Simulation summary

- tetragonal MoSbSi [I4mm]: PBEsol volume of the unit cell (6 atoms) 100.5 Å³
- orthorhombic AlBN2 [Pmma]: r2SCAN+rVV10 conventional cell volume 92.60 Å³, number of formula units Z 2, volume per atom 11.57 Å³
- trigonal CuI (copper(I) iodide) [P3m1]: vdW-DF-cx unit cell volume 316.1 Å³, number of formula units Z 6, volume per atom 26.34 Å³
- CsRbBi3 [Fmmm]: PBEsol volume of the unit cell (40 atoms) 1733 Å³, volume per atom 43.33 Å³
- rhombohedral AuInSe2 [R3m]: PBE+D3(BJ) unit-cell volume (hexagonal axes, 12 atoms) 332.9 Å³
- tetragonal CaIn7Ir2 [I4/mmm]: r2SCAN unit cell volume (Z = 2) 456.0 Å³, volume per atom 22.80 Å³
- tetragonal MgSnZr2 [I4/mmm]: HSE06 unit cell volume (8 atoms) 172.1 Å³
- triclinic AsIn2S6SbSe2 [P1]: PBEsol unit cell volume (12 atoms) 323.4 Å³